DFT results

A complex of N incorporated on the O sublattice and S incorporated on the O sublattice in monoclinic HfO2 was studied in HSE06 (remark: the host may rearrange around N_O–S_O(+3); a level of N_O–S_O may be missing), where its Eb for N_O¹⁺ + S_O²⁺ ⇌ (N_O–S_O)³⁺ (energy cost of separating the pair) equals 2.15 eV. A complex of N incorporated on the O sublattice and an O monovacancy in alpha-quartz GeO2 [No. 152] was studied in HSE06 (remark: N_O–v_O(+1) has rearranged away from the named sites), where its Eb for EF at midgap (energy cost of separating the pair) equals 1.91 eV. Within HSE06, a silicon divacancy in 4H-SiC (remark: v_Si–v_Si(-1) can rearrange into a lower defect; the host may rearrange around v_Si–v_Si(-1); v_Si can rearrange into a lower defect) is found to have an Eb for V_Si¹⁻ + V_Si⁰ ⇌ (V_Si–V_Si)¹⁻ (energy cost of separating the pair) of 0.14 eV. Within r²SCAN, a complex of In incorporated on the Ga sublattice and S incorporated on the O sublattice in β-Ga2O3 [No. 12] (remark: In_Ga–S_O(+4) may not be converged; S_O(+4) may not be converged; the host may rearrange around S_O(+4)) is found to have an Eb for In_Ga⁰ + S_O⁴⁺ ⇌ (In_Ga–S_O)⁴⁺ (energy cost of separating the pair) of -0.16 eV. Within r²SCAN, a complex of F incorporated on the O sublattice and Sr incorporated on the Zr sublattice in m-ZrO2 is found to have an Eb for F_O¹⁺ + Sr_Zr²⁻ ⇌ (F_O–Sr_Zr)¹⁻ (energy cost of separating the pair) of 0.85 eV.